MACE-MPA-0 (machine-learned potential) run on NaLaZr2O6 in Amm2, no. 38 finished: cell volume V (20 atoms) = 292.0 Å³
LDA run on titanium(IV) oxide-II in Pbcn, no. 60 finished: unit cell volume = 119.1 Å³, number of atoms in the cell = 12
PBEsol run on Ca2PdAu3In2 in P3m1, no. 156 finished: conventional cell volume = 169.7 Å³, number of atoms in the cell = 8
r²SCAN+U run on Sr5Cr3O12F in P63 finished: unit-cell volume (Z = 2) = 638.0 Å³
rVV10 run on WMoBi2Cl2 in P-6m2, no. 187 finished: unit cell volume = 139.4 Å³, number of formula units Z = 1, volume per atom = 23.23 Å³
r²SCAN+rVV10 run on magnesium metasilicate ilmenite finished: unit-cell volume (hexagonal axes) = 260.8 Å³, number of formula units Z = 6
SCAN run on titanium monoboride in Pnma, no. 62 finished: conventional cell volume = 84.32 Å³, number of formula units Z = 4, volume per atom = 10.54 Å³
HSE06 run on Rb2AuI in Fm-3m, no. 225 finished: conventional cell volume = 658.1 Å³, number of formula units Z = 4
PBEsol run on MgGa2S2Se2 in C2, no. 5 finished: cell volume V = 326.0 Å³, number of formula units Z = 2
r2SCAN run on Nb4VC5 in C2/m finished: unit-cell volume (Z = 2) = 217.0 Å³, volume per atom = 10.85 Å³
r²SCAN+SOC run on Sc8Si in I4/mmm, no. 139 finished: unit cell volume = 409.4 Å³, number of formula units Z = 2, volume per atom = 22.74 Å³
PET-OMat-S (machine-learned potential) run on Mg3ScGaO6 in R3m, no. 160 finished: unit cell volume (hexagonal axes, 33 atoms) = 391.8 Å³, volume per atom = 11.87 Å³
rigid-ion Morse (force field) run on theta-aluminum(III) oxide in C2/m, no. 12 finished: cell volume = 178.7 Å³, number of formula units Z = 4
r2SCAN run on ordered Ni2Ge0.5Si0.5 in P4mm, no. 99 finished: cell volume = 70.02 Å³, number of atoms in the cell = 6
r2SCAN run on MnCr2GeSe6 in R3, no. 146 finished: unit cell volume (hexagonal axes, Z = 3) = 628.5 Å³
rev-vdW-DF2 run on La2GeCl2 in R-3m finished: volume of the unit cell (hexagonal axes, 15 atoms) = 455.5 Å³, volume per atom = 30.37 Å³
PBE run on NiRhAl2 in Fm-3m, no. 225 finished: cell volume (Z = 4) = 207.2 Å³, volume per atom = 12.95 Å³
PBEsol run on Fe10SnSi in C2/m, no. 12 finished: unit-cell volume = 275.8 Å³, number of formula units Z = 2, volume per atom = 11.49 Å³
r²SCAN+rVV10 run on Cr2CF2 in R3m, no. 160 finished: unit cell volume (hexagonal axes) = 159.1 Å³, number of formula units Z = 3
r2SCAN run on WFe2Be in Fm-3m, no. 225 finished: cell volume (Z = 4) = 187.5 Å³
r²SCAN+rVV10 run on antimony telluride iodide in F-43m, no. 216 finished: unit cell volume (48 atoms) = 1812 Å³
MACE-MPA-0 (machine-learned potential) run on low quartz (silicon(IV) oxide) finished: unit cell volume (Z = 3) = 120.4 Å³
PBEsol run on ordered Mg0.25Zn0.75O in Cm, no. 8 finished: unit cell volume = 188.8 Å³, number of atoms in the cell = 16, volume per atom = 11.80 Å³
PBEsol run on CdZn2S2Se in R3m, no. 160 finished: unit-cell volume (hexagonal axes) = 394.3 Å³, number of atoms in the cell = 18
BLYP run on BaSrLuAsO6 in F-43m, no. 216 finished: unit cell volume = 556.6 Å³, number of atoms in the cell = 40
r2SCAN run on NaDyTi2O6 in Pmn2_1, no. 31 finished: conventional cell volume = 219.0 Å³, number of atoms in the cell = 20
GFN1-xTB (tight binding) run on In2Al3As3P2 in Imm2 finished: cell volume = 464.2 Å³, number of formula units Z = 2
r²SCAN+rVV10 run on (O2)Al2F8 in I4_1, no. 80 finished: unit cell volume = 484.3 Å³, number of atoms in the cell = 48
r2SCAN run on Ni2GaSi in P63/mmc finished: cell volume V = 97.00 Å³, number of atoms in the cell = 8
r²SCAN+SOC run on Nb2PdPtGe2 in Pmc2_1, no. 26 finished: volume of the conventional unit cell = 191.0 Å³, number of atoms in the cell = 12, volume per atom = 15.91 Å³
r²SCAN+SOC run on CaWS4 in I4_1/a, no. 88 finished: cell volume (24 atoms) = 585.7 Å³
r2SCAN run on cadmium metastannate in Pnma, no. 62 finished: cell volume V = 244.2 Å³, number of atoms in the cell = 20, volume per atom = 12.21 Å³